Computed values

formula & symmetry & case & theory & remark & result \\
\hline
GePtS2Se2 & Imm2, orthorhombic & - & DFT (PBEsol) & - & lowest zone-center optical phonon frequency (negative if imaginary) 77.24 cm-1; Tr(κ_L)/3 at 300 K 10.44 W/mK; isotopically pure lattice thermal conductivity κ_pure at 300 K, averaged over x, y and z 10.67 W/mK \\
Hf7ZrO16 & P1 & interstitial Hf & r2SCAN with HSE06 band edges & - & zero-phonon line for hole capture in charge state +3 3.91 eV; relaxation energy E_rel (hole capture, initial charge +3) 1.18 eV; mean phonon energy of the q → q + 1 hole-capture transition with q = +3 62 meV; S (Huang–Rhys, lower bound) for h⁺ capture at q = +3 19.0; classical nonradiative hole-trapping barrier (defect charge +3 before capture) 1.58 eV; emission peak energy for radiative hole capture in charge state +3 2.73 eV \\
Sc4HfIn5 & P4/mmm & - & r2SCAN meta-GGA & - & unscreened plasma energy of the conduction electrons 3.62 eV; minimum unscreened plasma energy over polarizations 2.32 eV; lowest plasmon energy 13.38 eV; total solar absorptance of an opaque surface 47 %; visible transmittance T_vis at a film thickness of 10 nm 26 %; spectral width of the hyperbolic regime 0.00 eV \\
ScO2 & C2/m & +2.4% biaxial strain in the (001) plane & HSE12 & - & atomic volume 10.7 Å³ per atom \\
LaPd2ZnAl & P4/nmm, tetragonal & - & r2SCAN meta-GGA & - & mean Bader atomic volume of lanthanum 22.3 Å³; mean Bader atomic volume of palladium 25.4 Å³; mean Bader atomic volume of zinc 15.8 Å³; mean Bader atomic volume of aluminum 9.2 Å³ \\
Pd5Pt6Ag & Immm, orthorhombic & - & r2SCAN meta-GGA & - & second-order elastic constant C11 269 GPa; second-order elastic constant C12 182 GPa; second-order elastic constant C13 210 GPa; second-order elastic constant C22 260 GPa; second-order elastic constant C23 177 GPa; second-order elastic constant C33 257 GPa \\
BaNb4O6(100)/iron diphosphide (101) & - & - & r2SCAN+rVV10 & - & shortest nearest-neighbor distance across the interface 2.44 Å; interfacial dipole -1.73 eV \\
Ti2CN & Pmmn, orthorhombic & - & MS0 & - & density of states within about 0.2 eV of the Fermi energy 0.265 states/eV per atom \\
La2OS2 & Cmc21, orthorhombic & 600 K & r2SCAN meta-GGA & - & lattice heat conductivity 1.2 W/mK; κ_lat without phonon-isotope scattering 1.2 W/mK; lattice thermal conductivity at a grain size of 100 nm 1.0 W/mK; phonon thermal diffusivity 0.68 mm²/s; volumetric heat capacity at constant volume 1.75 MJ/(m³ K); heat-capacity-weighted anharmonic phonon linewidth as a percentage of frequency 7.8 \\
amorphous ZrO2 & - & Hf on Zr's site & HSE06 hybrid DFT & this method failed its lab check; a learned potential made the glass; the carrier often lies away from the defect & CTL standard deviation across sites, (+1/0), relative to E_VBM 0.11 eV; CTL standard deviation across sites, (0/-1), relative to E_VBM 0.15 eV \\
Mg2Zr2Ti & I4/mmm, tetragonal & - & EAM (force field) & - & lowest zone-center optical phonon frequency (negative if imaginary) 85.70 cm-1 \\
Tl2SnO3 & Pnma, orthorhombic & - & r2SCAN + SOC & - & σ/τ at zero doping and T = 900 K 0.0018 ×10¹⁸ per Ω m s \\
Ti2CdI4 & C2/m, monoclinic & under biaxial strain of -0.8% in the (001) plane & SOGGA & - & computed band gap 0.00 eV \\
Y4InTe2 & Cmcm & - & r2SCAN+rVV10 & - & imaginary dielectric function ε_2 (interband only) at 3 eV 7.9; imaginary dielectric function ε_2 (interband only) at 5 eV 6.8 \\
InZrF5 & C2/c, monoclinic & - & r2SCAN meta-GGA & - & mean Bader effective charge Q_B of In 0.96 e; mean Bader effective charge Q_B of Zr 2.88 e; mean Bader effective charge Q_B of F -0.77 e \\
NbRh2Al3 & P4/mmm, tetragonal & - & optB86b-vdW & - & computed band gap 0.00 eV \\